Computed values

[r2SCAN+rVV10] TlAgI3 in P2_1/m: DOS(EF) = 0.41 per eV per atom
[r²SCAN] TiFeAl in Cmcm: DOS(EF) = 0.61 per eV per atom
[r²SCAN] FeCu4Al5 in P4/mmm: DOS(EF) = 0.20 per eV per atom
[r²SCAN] YSc2Cu in Pnma: DOS(EF) = 0.62 per eV per atom
[r²SCAN] ScRhAu2 in I4/mmm: DOS(EF) = 0.29 per eV per atom
[r²SCAN] La2Ag3GaAl4 in P-4m2: DOS(EF) = 0.40 per eV per atom
[r²SCAN] CaPt6B3 in Cm: DOS(EF) = 0.29 per eV per atom
[r²SCAN] Ti2Fe2Co2InAl in P-4m2: DOS(EF) = 0.38 per eV per atom
[r²SCAN] Ni8RuRh2 in C2/m: DOS(EF) = 1.00 per eV per atom
[r²SCAN] CaCePt2As2 in P-3m1: DOS(EF) = 0.74 per eV per atom
[r²SCAN] Zr2Ir4Zn3 in C2/m: DOS(EF) = 0.38 per eV per atom
[r²SCAN] La6CoRhIr2 in R3: DOS(EF) = 0.48 per eV per atom
[r²SCAN] Mg2Cu5Ga4 in Fmmm: DOS(EF) = 0.27 per eV per atom
[r²SCAN] CsCl-type YbPd: DOS(EF) = 2.22 per eV per atom
[r²SCAN] FePt2Al4 in R-3m: DOS(EF) = 0.22 per eV per atom
[r²SCAN] Sc2ZnAl2 in C2/m: DOS(EF) = 0.60 per eV per atom
[r²SCAN] Hf6PdTe2 in P-62m: DOS(EF) = 0.47 per eV per atom
[r²SCAN] Ti4Pd3Al2 in C2/m: DOS(EF) = 0.60 per eV per atom
[r²SCAN] CaAg2Zn3 in P6/mmm: DOS(EF) = 0.39 per eV per atom
[r²SCAN] V3W3Al2 in Pmm2: DOS(EF) = 0.83 per eV per atom
[r²SCAN] Ru5Si3 in Pbam: DOS(EF) = 0.66 per eV per atom
[r²SCAN] LaY3Al8 in R3m: DOS(EF) = 0.67 per eV per atom
[r²SCAN] ordered CaIn0.2Ga0.8 in P4/mmm: DOS(EF) = 0.43 per eV per atom
[r²SCAN] YbHg in Pm-3m: DOS(EF) = 0.94 per eV per atom
[r²SCAN] ZrCu3 in Pmmn: DOS(EF) = 0.57 per eV per atom
[r²SCAN] SrPd2Zn5 in Immm: DOS(EF) = 0.42 per eV per atom
[r²SCAN] La3Ni4Ga2 in C2/m: DOS(EF) = 0.78 per eV per atom
[r²SCAN] Ca2Cu in C2/m: DOS(EF) = 0.73 per eV per atom
[r²SCAN] Ca3Pt8Sb in R3m: DOS(EF) = 0.52 per eV per atom
[r²SCAN] RhZn3 in Pmmn: DOS(EF) = 0.36 per eV per atom
[r²SCAN] Er3Ir4Ge13 in Pm-3n: DOS(EF) = 0.33 per eV per atom
[r²SCAN] Y2AgZn2 in C2/m: DOS(EF) = 0.60 per eV per atom